Calculated properties

3C-silicon carbide (F4̄3m, #216), under 8 GPa pressure
functional: GW (G0W0@PBE)
calculated minimum direct band gap: 5.678 eV
measured: SiC (3C, F-43m) at ambient pressure: smallest direct gap = 6.0 eV (298 K)

β-PdCu, under uniaxial strain of -1% in the [110] direction
functional: DFT-PBEsol
remark: without LO-TO splitting
top zone-centre optical mode: 227 cm^-1

ZnCoTe2O6 (P21)
functional: r2SCAN+U
largest local moment: 2.55 μ_B
magnetic polarization J: 0.00 T
FM stabilisation energy against the most favourable competing order: -5.4 meV per magnetic atom

Y2CuGa3 (P3m1)
functional: DFT (r2SCAN)
net magnetic moment μ: 0.00 Bohr magnetons per atom

YIr₂Be₂ (I4/mmm, #139)
functional: DFT (r2SCAN)
average volume per atom: 14.9 Å³/atom

Zr2Pt5In4 (P3m1), no spin
functional: DFT (r2SCAN)
average volume per atom: 19.2 Å³/atom

YAuTe(1 1 0) surface (F4̄3m, #216)
functional: r2SCAN+rVV10
γ_surf: 0.54 J m-2

PdNi3 (Pmmm)
functional: SevenNet-0 (machine-learned potential)
average volume per atom: 12.1 Å³/atom

BiCl₃ (bismuth trichloride) (P3̄, #147)
functional: r2SCAN+D4
ρ_calc: 4.77 g/cm³
measured: BiCl3 (phase not stated): density = 4.75 g/cm³ (298 K)

PbMg₂SnO₆ (R3, #146)
functional: hybrid DFT (HSE06)
average volume per atom: 11.6 Å³/atom

rock-salt cesium iodide
functional: DFT (r2SCAN)
electron band mass: 0.36 m_0
measured: CsI (CsCl type, Pm-3m): electron mass = 0.42 m_e (band mass, not polaron mass)

CaBeF₄ (calcium fluoroberyllate) (I4₁/amd, #141)
functional: r2SCAN+rVV10
net magnetic moment μ: 0.00 Bohr magnetons per atom

CuAl₃ (I4/mmm, #139)
functional: DFT-PBE
density of electronic states g(E) within roughly 0.2 eV on either side of the Fermi level: 0.344 states/eV per atom
average Fermi velocity: 12.44 10⁵ m/s

hcp osmium, biaxial ε∥ = -0.8%, (0001) plane
functional: DFT-PBEsol
ρλ figure of merit for basal-plane transport: 6.235 10⁻¹⁶ Ω m²
ρλ along the c-axis: 4.247 10⁻¹⁶ Ω m²
strain energy: 5.375 meV atom⁻¹
average in-plane normal stress (+ tensile, − compressive): -8.084 GPa

Tl₂Mn(SeO₃)₂ (R3̄m, #166)
functional: DFT (r2SCAN)
net magnetic moment μ: 0.00 Bohr magnetons per atom

LiMnFe2O4 (P1), element: Fe
functional: PBEsol+U+V (U and V by linear response)
maximum local magnetic moment (PBEsol+U+V): 4.18 μ_B

ordered IrTe₁.₇₅Se₀.₂₅ (P3m1, #156)
functional: isotropic Eliashberg theory in PBEsol
superconducting Tc within the isotropic approximation to Eliashberg theory: 4.5 K

InGa₂As₂Sb (P3m1, #156), Bi dopant on a Sb site (Bi_{Sb}), on 1 of 4 sublattice sites
functional: MACE-MPA-0 (machine-learned potential)
substitutional energy: 0.47 eV

YCCl (C2/m)
functional: DFT-PBE
ρ_calc: 3.42 g/cm³
E_compound − E_competing phases: 26 meV atom⁻¹
atomisation energy per atom: 5.78 eV atom⁻¹
total DOS at the Fermi energy: 0.26 per eV per atom

ordered Sc₀.₅Al₀.₅N (P4/mmm, #123), under uniaxial strain of +3.6% in the [110] direction
functional: GW (G0W0@PBE)
calculated VBM–CBM gap: 1.76 eV

HfSiC₂ (P4̄m2, #115)
functional: DFT-PBEsol
compression modulus: 175 GPa

GaSn₂Cl₅ (I4/mcm, #140)
functional: r2SCAN+rVV10
net magnetic moment μ: 0.00 Bohr magnetons per atom

HfV₂B₆ (R3̄m, #166)
functional: WC
density of electronic states g(E) within roughly 0.4 eV on either side of the Fermi level: 0.397 states/eV per atom

LaAc₃Fe₄O₁₂ (P4₂/mmc, #131)
functional: r2SCAN+U
ρ_calc: 8.18 g/cm³